DFT results

We ran PBEsol+DMFT on trigonal V<sub>2</sub>Sn<sub>2</sub>SSe<sub>7</sub> in P3m1, no. 156 and found that its electronic specific heat coefficient C<sub>el</sub>/T is 31.27 mJ/(mol K²).
We ran r²SCAN on C14 Laves phase Re<sub>2</sub>Sc and found that its energy above the convex hull is 0.0 meV per atom, its cohesive energy (E<sub>coh</sub>) is 6.75 eV per atom, its N(E<sub>F</sub>) is 0.66 per eV per atom, its Sommerfeld parameter γ from the bare DOS at E<sub>F</sub> is 4.65 mJ/(mol K²), its density ρ is 13.48 g/cm³ and its formation energy with SOC is -0.382 eV per atom.